Computed values

Hole carriers in γ-manganese tetraphosphide was studied in r2SCAN with spin–orbit coupling (remark: The undoped crystal's own electrons and holes change the coefficient by 10 μV/K or more up to 10¹⁸ per cm³ at 600 K and up to 10¹⁹ at 900 K, and the second set's often at heavier doping and lower temperature too. Those values hang on the gap, and on giving electrons and holes the same relaxation time. r2SCAN usually makes a gap too narrow. HSE06 gives these bands a gap of 1.70 eV), where its Seebeck coefficient at 900 K (doping 1e+18 per cm³) equals 186 μV/K, its Seebeck coefficient at 900 K (doping 1e+19 per cm³) equals 353 μV/K, its Seebeck coefficient at 900 K (doping 1e+20 per cm³) equals 359 μV/K and its Seebeck coefficient at 900 K (doping 1e+21 per cm³) equals 195 μV/K. Electrons in the conduction band of LaTeCl in P4/nmm, no. 129 was studied in r2SCAN with spin–orbit coupling (remark: The undoped crystal's own electrons and holes change the coefficient by 10 μV/K or more up to 10¹⁸ per cm³ at 900 K, and the second set's often at heavier doping and lower temperature too. Those values hang on the gap, and on giving electrons and holes the same relaxation time. r2SCAN usually makes a gap too narrow. HSE06 gives these bands a gap of 0.89 eV), where its Seebeck coefficient at 900 K (doping 1e+18 per cm³) equals -317 μV/K, its Seebeck coefficient at 900 K (doping 1e+19 per cm³) equals -337 μV/K and its Seebeck coefficient at 900 K (doping 1e+20 per cm³) equals -159 μV/K. Hole carriers in Na₂C₆O₄Br₂·4H₂O in P1̄, no. 2 was studied in HSE06 with spin–orbit coupling, where its Seebeck coefficient at 900 K (doping 1e+18 per cm³) equals 738 μV/K, its Seebeck coefficient at 900 K (doping 1e+19 per cm³) equals 540 μV/K, its Seebeck coefficient at 900 K (doping 1e+20 per cm³) equals 340 μV/K and its Seebeck coefficient at 900 K (doping 1e+21 per cm³) equals 134 μV/K. Within HSE06 with spin–orbit coupling, hole carriers in lithium yttrium molybdate in P1̄, no. 2 (remark: The holes are so heavy that they may hop rather than move in bands, which the calculation assumes) is found to have a Seebeck coefficient at 900 K (doping 1e+18 per cm³) of 839 μV/K, a Seebeck coefficient at 900 K (doping 1e+19 per cm³) of 641 μV/K, a Seebeck coefficient at 900 K (doping 1e+20 per cm³) of 442 μV/K and a Seebeck coefficient at 900 K (doping 1e+21 per cm³) of 243 μV/K. Electrons in the conduction band of AsSeI in P2₁/c, no. 14 was studied in r2SCAN with spin–orbit coupling, where its Seebeck coefficient at 900 K (doping 1e+18 per cm³) equals -691 μV/K, its Seebeck coefficient at 900 K (doping 1e+19 per cm³) equals -494 μV/K, its Seebeck coefficient at 900 K (doping 1e+20 per cm³) equals -299 μV/K and its Seebeck coefficient at 900 K (doping 1e+21 per cm³) equals -126 μV/K. Within HSE06 with spin–orbit coupling, electrons in the conduction band of BaP₁₀ in Cmc2₁, no. 36 is found to have a Seebeck coefficient at 900 K (doping 1e+18 per cm³) of -751 μV/K, a Seebeck coefficient at 900 K (doping 1e+19 per cm³) of -553 μV/K, a Seebeck coefficient at 900 K (doping 1e+20 per cm³) of -355 μV/K and a Seebeck coefficient at 900 K (doping 1e+21 per cm³) of -159 μV/K. Electrons in the conduction band of parakeldyshite (Na₂ZrSi₂O₇) in P1̄, no. 2 was studied in r2SCAN with spin–orbit coupling, where its Seebeck coefficient at 900 K (doping 1e+18 per cm³) equals -716 μV/K, its Seebeck coefficient at 900 K (doping 1e+19 per cm³) equals -518 μV/K, its Seebeck coefficient at 900 K (doping 1e+20 per cm³) equals -323 μV/K and its Seebeck coefficient at 900 K (doping 1e+21 per cm³) equals -151 μV/K. Within HSE06 with spin–orbit coupling, hole carriers in Mg₅Te₄S in I4̄m2, no. 119 is found to have a Seebeck coefficient at 900 K (doping 1e+18 per cm³) of 695 μV/K, a Seebeck coefficient at 900 K (doping 1e+19 per cm³) of 497 μV/K, a Seebeck coefficient at 900 K (doping 1e+20 per cm³) of 306 μV/K and a Seebeck coefficient at 900 K (doping 1e+21 per cm³) of 143 μV/K.